Calculated properties

DFT (r2SCAN) gives SrGa4O7 (C2/c) a phonon free energy Fph(50 K) of 68 meV atom⁻¹, a phonon free energy Fph(100 K) of 66 meV atom⁻¹, a phonon free energy Fph(200 K) of 55 meV atom⁻¹, a phonon free energy Fph(298 K) of 38 meV atom⁻¹, a phonon free energy Fph(600 K) of -52 meV atom⁻¹ and a phonon free energy Fph(1000 K) of -227 meV atom⁻¹. DFT (r2SCAN) predicts that ZrCuSiP (P4/nmm) has a phonon free energy Fph(50 K) of 43 meV atom⁻¹, a phonon free energy Fph(100 K) of 41 meV atom⁻¹, a phonon free energy Fph(200 K) of 29 meV atom⁻¹, a phonon free energy Fph(298 K) of 7 meV atom⁻¹, a phonon free energy Fph(600 K) of -101 meV atom⁻¹ and a phonon free energy Fph(1000 K) of -303 meV atom⁻¹. r²SCAN+U predicts that Co₂TeO₃ (C2/c) has a phonon free energy Fph(50 K) of 54 meV atom⁻¹, a phonon free energy Fph(100 K) of 51 meV atom⁻¹, a phonon free energy Fph(200 K) of 38 meV atom⁻¹, a phonon free energy Fph(298 K) of 16 meV atom⁻¹, a phonon free energy Fph(600 K) of -88 meV atom⁻¹ and a phonon free energy Fph(1000 K) of -284 meV atom⁻¹. r²SCAN+U predicts that FrLuMo₂O₈ (P3̄m1) has a phonon free energy Fph(50 K) of 62 meV atom⁻¹, a phonon free energy Fph(100 K) of 58 meV atom⁻¹, a phonon free energy Fph(200 K) of 41 meV atom⁻¹, a phonon free energy Fph(298 K) of 15 meV atom⁻¹, a phonon free energy Fph(600 K) of -99 meV atom⁻¹ and a phonon free energy Fph(1000 K) of -304 meV atom⁻¹. r²SCAN+rVV10 predicts that InAsSe (Pnma) has a phonon free energy Fph(50 K) of 24 meV atom⁻¹, a phonon free energy Fph(100 K) of 18 meV atom⁻¹, a phonon free energy Fph(200 K) of -7 meV atom⁻¹, a phonon free energy Fph(298 K) of -43 meV atom⁻¹, a phonon free energy Fph(600 K) of -198 meV atom⁻¹ and a phonon free energy Fph(1000 K) of -464 meV atom⁻¹. DFT (r2SCAN) gives ZnBeSe₂ (Pmn2₁) a phonon free energy Fph(50 K) of 43 meV atom⁻¹, a phonon free energy Fph(100 K) of 40 meV atom⁻¹, a phonon free energy Fph(200 K) of 24 meV atom⁻¹, a phonon free energy Fph(298 K) of -1 meV atom⁻¹, a phonon free energy Fph(600 K) of -119 meV atom⁻¹ and a phonon free energy Fph(1000 K) of -333 meV atom⁻¹. r²SCAN+rVV10 predicts that Cu₂HgGeTe₃S (Cm) has a phonon free energy Fph(50 K) of 24 meV atom⁻¹, a phonon free energy Fph(100 K) of 17 meV atom⁻¹, a phonon free energy Fph(200 K) of -9 meV atom⁻¹, a phonon free energy Fph(298 K) of -47 meV atom⁻¹, a phonon free energy Fph(600 K) of -206 meV atom⁻¹ and a phonon free energy Fph(1000 K) of -476 meV atom⁻¹. DFT (r2SCAN) gives LiRhS₂ (P3̄m1) a phonon free energy Fph(50 K) of 46 meV atom⁻¹, a phonon free energy Fph(100 K) of 44 meV atom⁻¹, a phonon free energy Fph(200 K) of 33 meV atom⁻¹, a phonon free energy Fph(298 K) of 13 meV atom⁻¹, a phonon free energy Fph(600 K) of -89 meV atom⁻¹ and a phonon free energy Fph(1000 K) of -284 meV atom⁻¹. DFT (r2SCAN) gives La₂Pt₂O₇ (Fd3̄m) a phonon free energy Fph(50 K) of 63 meV atom⁻¹, a phonon free energy Fph(100 K) of 61 meV atom⁻¹, a phonon free energy Fph(200 K) of 51 meV atom⁻¹, a phonon free energy Fph(298 K) of 33 meV atom⁻¹, a phonon free energy Fph(600 K) of -58 meV atom⁻¹ and a phonon free energy Fph(1000 K) of -234 meV atom⁻¹. DFT (r2SCAN) predicts that Al2SiS (I-42d) has a phonon free energy Fph(50 K) of 51 meV atom⁻¹, a phonon free energy Fph(100 K) of 50 meV atom⁻¹, a phonon free energy Fph(200 K) of 39 meV atom⁻¹, a phonon free energy Fph(298 K) of 19 meV atom⁻¹, a phonon free energy Fph(600 K) of -80 meV atom⁻¹ and a phonon free energy Fph(1000 K) of -269 meV atom⁻¹. DFT (r2SCAN) predicts that Cr₂Al (I4/mmm) has a phonon free energy Fph(50 K) of 48 meV atom⁻¹, a phonon free energy Fph(100 K) of 47 meV atom⁻¹, a phonon free energy Fph(200 K) of 37 meV atom⁻¹, a phonon free energy Fph(298 K) of 19 meV atom⁻¹, a phonon free energy Fph(600 K) of -78 meV atom⁻¹ and a phonon free energy Fph(1000 K) of -265 meV atom⁻¹. DFT (r2SCAN) predicts that Cu₂HgGeTeS₃ (Cm) has a phonon free energy Fph(50 K) of 30 meV atom⁻¹, a phonon free energy Fph(100 K) of 25 meV atom⁻¹, a phonon free energy Fph(200 K) of 2 meV atom⁻¹, a phonon free energy Fph(298 K) of -31 meV atom⁻¹, a phonon free energy Fph(600 K) of -175 meV atom⁻¹ and a phonon free energy Fph(1000 K) of -426 meV atom⁻¹. DFT (r2SCAN) predicts that Ti₂AlN (R3m) has a phonon free energy Fph(50 K) of 64 meV atom⁻¹, a phonon free energy Fph(100 K) of 63 meV atom⁻¹, a phonon free energy Fph(200 K) of 56 meV atom⁻¹, a phonon free energy Fph(298 K) of 42 meV atom⁻¹, a phonon free energy Fph(600 K) of -40 meV atom⁻¹ and a phonon free energy Fph(1000 K) of -204 meV atom⁻¹. r²SCAN+rVV10 gives Pd3P2S8 (P-3m1) a phonon free energy Fph(50 K) of 48 meV atom⁻¹, a phonon free energy Fph(100 K) of 45 meV atom⁻¹, a phonon free energy Fph(200 K) of 30 meV atom⁻¹, a phonon free energy Fph(298 K) of 6 meV atom⁻¹, a phonon free energy Fph(600 K) of -107 meV atom⁻¹ and a phonon free energy Fph(1000 K) of -314 meV atom⁻¹. DFT (r2SCAN) gives AgInSiS₄ (I4̄) a phonon free energy Fph(50 K) of 42 meV atom⁻¹, a phonon free energy Fph(100 K) of 37 meV atom⁻¹, a phonon free energy Fph(200 K) of 18 meV atom⁻¹, a phonon free energy Fph(298 K) of -10 meV atom⁻¹, a phonon free energy Fph(600 K) of -137 meV atom⁻¹ and a phonon free energy Fph(1000 K) of -363 meV atom⁻¹. r²SCAN+U gives Ni₂O(SO₄) (C2/m) a phonon free energy Fph(50 K) of 85 meV atom⁻¹, a phonon free energy Fph(100 K) of 83 meV atom⁻¹, a phonon free energy Fph(200 K) of 74 meV atom⁻¹, a phonon free energy Fph(298 K) of 58 meV atom⁻¹, a phonon free energy Fph(600 K) of -23 meV atom⁻¹ and a phonon free energy Fph(1000 K) of -182 meV atom⁻¹. DFT (r2SCAN) gives MnInHfS₃ (Cmcm) a phonon free energy Fph(50 K) of 31 meV atom⁻¹, a phonon free energy Fph(100 K) of 26 meV atom⁻¹, a phonon free energy Fph(200 K) of 4 meV atom⁻¹, a phonon free energy Fph(298 K) of -28 meV atom⁻¹, a phonon free energy Fph(600 K) of -170 meV atom⁻¹ and a phonon free energy Fph(1000 K) of -417 meV atom⁻¹. DFT (r2SCAN) gives RuSb (Pnma) a phonon free energy Fph(50 K) of 28 meV atom⁻¹, a phonon free energy Fph(100 K) of 23 meV atom⁻¹, a phonon free energy Fph(200 K) of 3 meV atom⁻¹, a phonon free energy Fph(298 K) of -28 meV atom⁻¹, a phonon free energy Fph(600 K) of -169 meV atom⁻¹ and a phonon free energy Fph(1000 K) of -414 meV atom⁻¹. r²SCAN+rVV10 gives spinel Y₂MgTe₄ a phonon free energy Fph(50 K) of 22 meV atom⁻¹, a phonon free energy Fph(100 K) of 15 meV atom⁻¹, a phonon free energy Fph(200 K) of -12 meV atom⁻¹, a phonon free energy Fph(298 K) of -50 meV atom⁻¹, a phonon free energy Fph(600 K) of -212 meV atom⁻¹ and a phonon free energy Fph(1000 K) of -486 meV atom⁻¹. DFT (r2SCAN) gives KZn(CO3)F (P-6c2) a phonon free energy Fph(50 K) of 83 meV atom⁻¹, a phonon free energy Fph(100 K) of 80 meV atom⁻¹, a phonon free energy Fph(200 K) of 69 meV atom⁻¹, a phonon free energy Fph(298 K) of 49 meV atom⁻¹, a phonon free energy Fph(600 K) of -44 meV atom⁻¹ and a phonon free energy Fph(1000 K) of -219 meV atom⁻¹. DFT (r2SCAN) gives Ca2TiSn2O8 (C2/m) a phonon free energy Fph(50 K) of 65 meV atom⁻¹, a phonon free energy Fph(100 K) of 64 meV atom⁻¹, a phonon free energy Fph(200 K) of 56 meV atom⁻¹, a phonon free energy Fph(298 K) of 40 meV atom⁻¹, a phonon free energy Fph(600 K) of -44 meV atom⁻¹ and a phonon free energy Fph(1000 K) of -211 meV atom⁻¹. DFT (r2SCAN) gives NaCaVO₄ (Cmcm) a phonon free energy Fph(50 K) of 66 meV atom⁻¹, a phonon free energy Fph(100 K) of 64 meV atom⁻¹, a phonon free energy Fph(200 K) of 53 meV atom⁻¹, a phonon free energy Fph(298 K) of 35 meV atom⁻¹, a phonon free energy Fph(600 K) of -58 meV atom⁻¹ and a phonon free energy Fph(1000 K) of -237 meV atom⁻¹. r²SCAN+U predicts that CuMn₂(PO₄)₂ (P1̄) has a phonon free energy Fph(50 K) of 85 meV atom⁻¹, a phonon free energy Fph(100 K) of 83 meV atom⁻¹, a phonon free energy Fph(200 K) of 75 meV atom⁻¹, a phonon free energy Fph(298 K) of 60 meV atom⁻¹, a phonon free energy Fph(600 K) of -18 meV atom⁻¹ and a phonon free energy Fph(1000 K) of -174 meV atom⁻¹. DFT (r2SCAN) gives Ba₂Sc₂O₅ (Pnma) a phonon free energy Fph(50 K) of 53 meV atom⁻¹, a phonon free energy Fph(100 K) of 50 meV atom⁻¹, a phonon free energy Fph(200 K) of 38 meV atom⁻¹, a phonon free energy Fph(298 K) of 17 meV atom⁻¹, a phonon free energy Fph(600 K) of -86 meV atom⁻¹ and a phonon free energy Fph(1000 K) of -279 meV atom⁻¹.